r2SCAN gives Ca₃(O₃)(SeO₃)₃ (P1) a total spin moment of 0.00 μB/formula unit.

PBEsol gives α-SrMnO₃ (P6₃/mmc) (remark: not the ground state) a total spin moment of 3.0 μB/formula unit.

r2SCAN predicts that Co₃Ni₂ (P4/mmm) has a total spin moment of 6.84 μB/formula unit.

r2SCAN predicts that MnAsO₄ (P2₁/c) has a total spin moment of 0.00 μB/formula unit.

r2SCAN predicts that FeCu₂Zn (P4mm) has a total spin moment of 2.67 μB/formula unit.

r2SCAN gives BaTa₂O₆ (P3̄1m) a total spin moment of 0.00 μB/formula unit.

r2SCAN predicts that SrCeF6 (Fm-3m) has a total spin moment of 0.00 μB/formula unit.

r²SCAN+U+rVV10 predicts that BiFeO4 (I41md) has a total spin moment of 0.00 μB/formula unit.

BEEF-vdW gives HoSeH (P6̄m2) (remark: not the ground state) a total spin moment of 3.87 μB/formula unit.

r2SCAN predicts that SrRh₃Ga₂ (P6/mmm) has a total spin moment of 0.00 μB/formula unit.

r2SCAN gives V₂IrB₂ (Pnnm) a total spin moment of 0.00 μB/formula unit.

PBE gives Nb₉Ni₄Ge (I4/mcm) a total spin moment of 0.00 μB/formula unit.

r²SCAN+rVV10 gives Ca₂TiO₄ (I4/mmm) a total spin moment of 0.00 μB/formula unit.

PBE gives MnFeSn₄ (I422) (remark: other calculations of this phase find no net moment) a total spin moment of 3.99 μB/formula unit.

r²SCAN+U gives MnV2O4 (P21/c) a total spin moment of 0.00 μB/formula unit.

HSE06+D3 predicts that CdZn₄Se₅ (I4̄m2) has a total spin moment of 0.00 μB/formula unit.

PBEsol gives Li₃TaO₄ (C2/m) a total spin moment of 0.00 μB/formula unit.

r2SCAN predicts that Co₂Al (P4/mmm) has a total spin moment of 2.50 μB/formula unit.

PBEsol gives defect chalcopyrite MnGa₂S₄ (remark: other calculations of this phase find no net moment) a total spin moment of 5.00 μB/formula unit.

r2SCAN predicts that Pb₂(SO₄)F₂ (C2/c) has a total spin moment of 0.00 μB/formula unit.

r2SCAN predicts that YTiSbO₆ (P312) has a total spin moment of 0.00 μB/formula unit.

r²SCAN+U+rVV10 predicts that Bi₂Fe₂O₅ (Pnma) has a total spin moment of 0.00 μB/formula unit.

HSE06 gives SrZn₂O₃ (Cmc2₁) a total spin moment of 0.00 μB/formula unit.

r²SCAN+rVV10 gives La₃SbS₃ (R3c) a total spin moment of 0.00 μB/formula unit.